- Co2CrZn (Fm-3m): TM (remark: another spin order may be lower) total spin moment 2.10 μB/formula unit
- Mg2Sb2Zn (P3m1): r2SCAN net magnetic moment 0.00 μB per formula unit
- O48SnSr7W16 (Cm): r²SCAN+U total magnetic moment 16.00 μB per formula unit
- Ca2S4Sn (Ama2): r²SCAN+rVV10 magnetic moment per formula unit 0.00 μB
- NbCrS5 (P21/m): r²SCAN+rVV10 net moment per formula unit 2.63 μB
- NaInGeAs (R-3m): r²SCAN+rVV10 total magnetic moment per formula unit 0.00 μB
- Cu2Nb3Se6 (Cmc21): r²SCAN+rVV10 magnetic moment per formula unit 0.00 μB
- H6NiV2 (C2/m): r2SCAN net magnetic moment 0.00 μB/formula unit